Calculated properties

We ran DFT-r2SCAN on Nb2VN3 in R32 (+2.4% uniaxial strain along [1-100]) and found that its unit-cell parameter c is 8.386 Å, its mass density is 7.504 g cm⁻³, its average nearest-neighbor distance is 2.164 Å, its smallest first-neighbour distance of vanadium is 2.163 Å, its largest V–ligand distance in the first coordination shell is 2.199 Å and its average transverse strain is -0.533 %.